DFT results

| compound | space group | method | remark | result |
|---|---|---|---|---|
| a-Si–Al–O–N (35.6 at.% Si, 1.9 at.% Al, 39.4 at.% O and 23.1 at.% N) | - | r²SCAN+rVV10 | a learned potential made the glass | vibrational entropy at 300 K 1.48 k_B per atom; zero-point energy 107 meV/atom |
| LiCSO3F3 | P21/c | r²SCAN+rVV10 | - | vibrational entropy (50 K) 30.6 J/(mol K); vibrational entropy (100 K) 68.4 J/(mol K); vibrational entropy (200 K) 129.6 J/(mol K); vibrational entropy (298 K) 180.0 J/(mol K); vibrational entropy (600 K) 297.0 J/(mol K); vibrational entropy (1000 K) 399.6 J/(mol K) |